First-principles data

[r²SCAN+rVV10] amorphous Ge36As20Se44 (remark: a learned potential made the glass): average Born dynamical charge of arsenic = 0.02 e, average Born dynamical charge of germanium = 2.11 e, average Born dynamical charge of selenium = -1.70 e
[r2SCAN] lithium uranium selenide (Li₇USe₆) (R3, #146): E above hull = 21 meV/atom, cohesive energy per atom = 3.67 eV atom⁻¹, mass per unit volume = 4.21 g/cm³, E_form (SOC) = -1.416 eV atom⁻¹
[r²SCAN+rVV10] C16H28N10NiO10 (P-1): E above hull = 188 meV/atom, cohesive energy per atom = 4.57 eV atom⁻¹, mass per unit volume = 1.69 g/cm³
[PBEsol] Ru-Ir compound Ru₃Ir (P3m1, #156), -3.6% biaxial strain in the (0001) plane: strain perpendicular to the (0001) plane = 2.021 %
[r²SCAN+U] TlCrP₂O₇ (P2₁/c, #14): theoretical E_g (direct) = 3.44 eV, bandgap calculated with spin–orbit coupling (SOC) = 3.42 eV
[PET-OMat-S (machine-learned potential)] rubidium indium telluride (RbInTe) (Cmcm, #63) (remark: without LO-TO splitting): maximum zone-center phonon frequency (no LO-TO splitting) = 152 cm^-1
[r2SCAN] Pd-Au-Zn compound Pd₅Au₆Zn (Cmmm, #65): real dielectric function ε_1(633 nm) = -7.3, ε″(633 nm) = 15
[r²SCAN+U] MoBO₃ (R3̄c, #167): cell volume per atom = 10.2 Å³ per atom